Calculated properties

Gd2GeCl2 in P-3m1, #164, evaluated at temperature T = 300 K by r2SCAN+rVV10 -> median vg of heat-carrying phonons along the κ_max direction 1.7 km s⁻¹, median relaxation time of heat-carrying phonons along the highest-κ direction 17 ps
amorphous In0.4O0.6, N at an interstitial site by hybrid DFT (HSE06) (remark: this method missed its lab check; a learned potential made the glass; often inside a band) -> σ[ε_vert(-2→-3) − E_VBM] over sites 0.16 eV
Cs2CaMnI6 in P-3m1, #164 by r2SCAN+U+rVV10 -> Ca NQCC (absolute value) 0.519 MHz, highest Ca NQR frequency 0.111 MHz, EFG Vzz (Mn) -0.056 ×10²¹ V/m², asymmetry parameter η of the Mn EFG tensor 0.03, Mn NQCC (absolute value) 0.444 MHz, highest Mn NQR frequency 0.133 MHz
LaPdAs in Cmcm, #63 by DFT (r2SCAN) -> E_form -1.41 eV atom⁻¹
CaMg2In4 in I4/mmm by DFT (r2SCAN) -> C11 53.4 GPa, C12 50.0 GPa, C13 31.0 GPa, C33 64.8 GPa, C44 10.7 GPa, C66 12.3 GPa
Mg2Zn in Pnma, #62 by DFT (r2SCAN) -> EFG Vzz (Zn) 2.74 ×10²¹ V/m², asymmetry parameter η of the Zn EFG tensor 0.57, Zn NQCC (absolute value) 8.08 MHz, highest Zn NQR frequency 2.30 MHz
ZrGeTe3 in Fdd2 by r2SCAN+rVV10 -> ρ_calc 5.93 g/cm^3, cohesive energy (E_coh) 4.11 eV atom⁻¹
Nd2AlO3N in I4mm, #107 by hybrid DFT (HSE06) -> electronic contribution to the dielectric constant 5.11, refr. index 2.26, optical birefringence 0.022, normal-incidence reflectance below the band gap 0.149, electronic polarizability 11.9 Å³ per formula unit
CsMnInCl6(11-20) in P312, #149, 13.1 Å thick film by DFT (r2SCAN) -> net spin moment 0.56 Bohr magnetons per atom
ordered In0.5Ga0.5As in R3m, #160 by r2SCAN+D3(BJ)-ATM -> computed smallest valence-to-conduction band gap at the same k-point 0.211 eV; vs expt.: In0.5Ga0.5As (alloy, F-43m): band gap = 0.72 eV (polycrystal, 300 K, direct, n = 5e16 to 2.5e18 cm-3, photoconductivity)
Ti2RuNi2Al5(110) in P4/mmm, #123, 4.1 Å thick film by SevenNet-0 (machine-learned potential) -> specific surface energy 1.75 J/m2
Ti3MoFe4 in Im-3m by DFT (r2SCAN) -> ρ_calc 7.09 g/cm^3, energy relative to competing phases 118 meV atom⁻¹, cohesive energy (E_coh) 4.88 eV atom⁻¹, D(EF) 0.71 per eV per atom